Simulation summary

the ordered PbSe0.75Te0.25 (110) surface (P4/mmm) (12.4 Å thin film) was studied in DFT-PBEsol, where its surface energy equals 0.2 J/m². Within DFT-r2SCAN, the Hf2CuSi2 (10-1) surface (C2/m) is found to have a surface energy of 2.1 J/m². the HgTeSe2 (10-1) surface (P2_1) was studied in r2SCAN+rVV10, where its surface energy equals 0.3 J/m². The (021) surface of Y3GaS6 (Cmc21) was studied in r2SCAN+rVV10, where its surface energy equals 0.8 J/m². The (111) surface of pyrite-type PtBi2 (Pa-3) was studied in DFT-r2SCAN, where its surface energy equals 0.7 J/m². Within DFT-r2SCAN, the MnFe6Ge (001) surface (Cmmm) is found to have a surface energy of 2.2 J/m². Within r2SCAN+rVV10, the BaAgBi (10-10) surface (P6_3/mmc) (outermost layer Ag (out of AgBi), subsurface Bi (out of AgBi) and 2 Ba) is found to have a surface energy of 0.8 J/m². the MgTi4V7O16 (11-23) surface (R-3m) was studied in r2SCAN+U, where its surface energy equals 1.7 J/m². the RbAgUS3 (010) surface (Cmcm) (outermost layer Rb, subsurface 2 S) was studied in r2SCAN+rVV10, where its surface energy equals 0.5 J/m². the ordered Hf0.8Ti0.2Zn (101) surface (P4/mmm) (12.6 Å thin film) was studied in DFT-r2SCAN, where its surface energy equals 2.2 J/m². the PaHfTc2 (210) surface (Fm-3m) was studied in r2SCAN+rVV10, where its surface energy equals 2.2 J/m². Within DFT-HSE06, the Pb2Ti3O8 (110) surface (C2/m) (10.6 Å thin film) is found to have a surface energy of 0.5 J/m². Within DFT-r2SCAN, the (11-20) surface of Ni2Ga (P63/mmc) (ending in Ni2Ga over Ni2Ga) is found to have a surface energy of 1.8 J/m². the AlZr4Se8 (100) surface (F-43m) was studied in DFT-r2SCAN, where its surface energy equals 0.3 J/m². the LaRuGe (100) surface (P4/nmm) (17.2 Å thin film) was studied in HISS (remark: doubtful: it includes the strain energy of another functional's geometry), where its surface energy equals 1.3 J/m². the Ta5W4Zn (101) surface (P4/mmm) (9.5 Å thin film) was studied in SevenNet-l3i5 (machine-learned potential), where its surface energy equals 3.3 J/m². The (100) surface of HfCuGe (Pnma) (ending in Hf over Cu) was studied in DFT-r2SCAN, where its surface energy equals 2.2 J/m². the Ir2Co (001) surface (C2/m) (12.0 Å thin film) was studied in DFT-r2SCAN, where its surface energy equals 2.9 J/m². Within DFT-r2SCAN, the (11-20) surface of MnNi4Al3 (R-3m) is found to have a surface energy of 1.8 J/m². Within r2SCAN+U, the CuAmO2 (21-30) surface (P6_3/mmc) is found to have a surface energy of 0.8 J/m². Within r2SCAN+rVV10, the (001) surface of NaTlBr4 (P212121) (remark: perhaps lowered by a distortion) is found to have a surface energy of 0.2 J/m². The (112) surface of Nb4NiGe (I422) (no spin) was studied in DFT-r2SCAN, where its surface energy equals 2.4 J/m². the Sc2FeAl4Ge2 (001) surface (I4/mmm) (9.4 Å thin film) was studied in DFT-HSE06 (remark: doubtful: it includes the strain energy of another functional's geometry), where its surface energy equals 0.8 J/m². the β-MoB2 (10-11) surface (R-3m) (outermost layer B, subsurface B and Mo) was studied in DFT-r2SCAN, where its surface energy equals 3.0 J/m². Within PBEsol+SOC, the (110) surface of FeCo3Ga2 (P4/mmm) (4.0 Å film) is found to have a surface energy of 2.0 J/m². the La2LuScO6 (11-20) surface (P-6m2) (7.5 Å thin film) was studied in r2SCAN+D3(BJ)-ATM, where its surface energy equals 1.2 J/m². the La4CoSn (11-1) surface (C2/m) (spin polarisation off) was studied in DFT-PBEsol, where its surface energy equals 0.8 J/m². The (11-20) surface of Hf2Co17 (R-3m) was studied in DFT-r2SCAN, where its surface energy equals 2.4 J/m². the MnTiO3-II (11-26) surface was studied in r2SCAN+U, where its surface energy equals 1.4 J/m². Within DFT-r2SCAN, the Ti2GaO (10-11) surface (P6_3/mmc) is found to have a surface energy of 1.4 J/m². Within DFT-r2SCAN, the Ca2AlSbO6 (110) surface (P2_1/c) (remark: may be polar) is found to have a surface energy of 1.8 J/m². the Ca12Hf5GeO24 (110) surface (P-1) (alternative slab cut) was studied in DFT-r2SCAN, where its surface energy equals 1.0 J/m².